Computed values

| compound | symmetry | case | functional | result |
|---|---|---|---|---|
| monoclinic RbAgHfTe$_{3}$ | P2$_{1}$/m, No. 11 | - | DFT (r2SCAN) | r2SCAN gap without SOC 0.43 eV |
| Ni2TaAl | P63/mmc | - | DFT (r2SCAN) | Ni magnetic moment 0.07 μ_B |
| trigonal PbSnTeO$_{6}$ | P$\bar{3}$1c, No. 163 | - | DFT (r2SCAN) | r2SCAN gap without SOC 2.50 eV |
| monoclinic C$_{2}$HgN$_{2}$S$_{2}$ | P2$_{1}$/c, No. 14 | on the lattice of C2HgN2Se2 | PET-MAD-S 1.6+D3(BJ) (machine-learned potential) | lowest zone-center optical phonon frequency (negative if imaginary) 18.54 1/cm |
| MoSeS on ZrS2 | - | - | r2SCAN+rVV10 with HSE06 band edges | conduction band offset E$_{c}$(top layer) − E$_{c}$(bottom layer) 0.635 eV |
| monoclinic Y$_{4}$GeTe$_{4}$ | C2/m, No. 12 | N$_{Ge}$ center, in the growth that favours it most | r2SCAN+rVV10 with HSE06 band edges | formation energy in the +1 charge state with the Fermi level at the valence band maximum 1.48 eV; formation energy in the 0 charge state with the Fermi level at the valence band maximum 1.65 eV |
| orthorhombic Rb$_{2}$BiWO$_{4}$(PO$_{4}$) | Ibca, No. 73 | - | DFT (r2SCAN) | highest polar longitudinal optical phonon frequency 1098 1/cm |
| Eu2(CN2)Cl2 | C2/m | - | DFT (r2SCAN) | Eu-projected mean phonon frequency 92 1/cm; C-projected mean phonon frequency 846 1/cm; N-projected mean phonon frequency 554 1/cm; Cl-projected mean phonon frequency 153 1/cm |